r2SCAN predicts that C14Mo3V12 [P6_3/mcm] has a volume of 9.6 Å³ per atom.
MS-PBEl gives CaSbSc [I4/mmm] a volume of 28.3 Å³ per atom.
r2SCAN gives NbAu2Zn [P4/mmm] a volume of 16.5 Å³ per atom.
r2SCAN predicts that Rh7Si2Sr3 [R-3m] has a volume of 18.0 Å³ per atom.